Formula; Space group; Method; Minimum optical phonon frequency at q = 0 (r2SCAN, imaginary given as negative) [cm⁻¹]; Highest Γ-point phonon frequency without LO-TO splitting (r2SCAN) [cm⁻¹]; Lowest r2SCAN vibrational frequency among modes that double the unit cell (negative for an imaginary mode) [cm⁻¹]; Wavenumber of the largest imaginary mode at the r²SCAN level (written as negative, 0 if absent) [cm⁻¹]; Phonon cutoff frequency from r2SCAN [cm⁻¹]; Average phonon frequency (r2SCAN) [cm⁻¹]
Ba₄In₆O₁₃; Iba2, #45; r2SCAN, harmonic; 53; 730; 35; 0; 731; 265
Na₄Sr(CN₂)₃; Im-3m, #229; r2SCAN, harmonic; 74; 2050; 65; 0; 2149; 450